First-principles data

tetragonal Fe₅Al₃B₂ [P4/mbm, tetragonal] by r2SCAN meta-GGA => unit cell volume 214.8 Å³, number of atoms in the cell 20
orthorhombic Ba₂YInTe₅ [Cmc2₁, orthorhombic] by HSEsol => volume of the unit cell (Z = 4) 1272 Å³
cubic V₃CdN [Pm3̄m, cubic] by DFT (PBEsol) => volume of the unit cell (5 atoms) 62.25 Å³
Ba4FeO5 [Pmmm] by r2SCAN+U => unit cell volume 382.2 Å³, number of formula units Z 2, volume per atom 19.11 Å³
LaAu2Ge2 [I4/mmm] by r2SCAN+D3 => cell volume V (10 atoms) 205.8 Å³
UAu2Bi6 [P-3m1] by r2SCAN meta-GGA => unit cell volume 290.3 Å³, number of atoms in the cell 9
tetragonal Fe₂CoNi [P4/mmm, tetragonal] by DFT (PBEsol) => volume of the unit cell 43.88 Å³, number of formula units Z 1
rhombohedral Mn₃WO₆ [R3, rhombohedral] by DFT (PBEsol) => unit cell volume (hexagonal axes) 328.6 Å³, number of formula units Z 3
monoclinic Ge₃HfO₈ [C2/m, monoclinic] by DFT (PBEsol) => unit cell volume 243.5 Å³, number of atoms in the cell 24
cubic Sr₃ZnN [Pm3̄m, cubic] by SevenNet-0 (machine-learned potential) => cell volume 149.5 Å³, number of atoms in the cell 5
CsCl-type ZrPd by r2SCAN+rVV10 => conventional cell volume (Z = 1) 36.80 Å³
Co2Pt2Ni3 [Cm] by DFT (PBEsol) => unit cell volume (14 atoms) 166.2 Å³, volume per atom 11.87 Å³
monoclinic Bi₂GeSe₅ [P2₁/c, monoclinic] by r2SCAN+rVV10 => cell volume 1898 Å³, number of atoms in the cell 64
BeZn2Se3 [Immm] by DFT (PBEsol) => cell volume (Z = 2) 205.3 Å³
rhombohedral CsTlO₂ [R3̄m, rhombohedral] by DFT (PBEsol) => unit-cell volume (hexagonal axes, 12 atoms) 216.0 Å³
In5Al3P3Sb5 [Pm] by DFT (PBEsol) => conventional cell volume 461.4 Å³, number of formula units Z 1
monoclinic ordered Sn₀.₇₅Si₀.₂₅O₂ [P2, monoclinic] by DFT (PBEsol) => conventional cell volume (12 atoms) 129.5 Å³
TiCoSi [Pnma] by DFT (PBEsol) => conventional cell volume 151.6 Å³, number of formula units Z 4
rhombohedral Ag₃PS₃ [R3c, rhombohedral] by r2SCAN meta-GGA => unit cell volume (hexagonal axes) 888.2 Å³, number of formula units Z 6, volume per atom 21.15 Å³
Mn3GaH [P4mm] by DFT (PBE) => unit cell volume 52.55 Å³, number of atoms in the cell 5
BaFeO3 [C2/c] by r2SCAN+U => unit cell volume 284.8 Å³, number of atoms in the cell 20
orthorhombic YNiIn₄ [Cmcm, orthorhombic] by r2SCAN meta-GGA => unit-cell volume (24 atoms) 522.2 Å³, volume per atom 21.76 Å³
tetragonal CrCo₄ [I4/m, tetragonal] by DFT (PBEsol) (remark: doubtful) => volume of the unit cell (Z = 2) 103.1 Å³
InGa3P2Sb2 [P-4m2] by DFT-LDA => unit-cell volume (8 atoms) 201.3 Å³